formula	space group	functional	sunlight absorbed by an opaque piece [%]	daylight through a 10 nm film [%]	width of hyperbolic range [eV]	mean interband ε2 from 800 to 2500 nm
MnAl3	P4_2/mnm	DFT-r2SCAN	51	20	0.00	17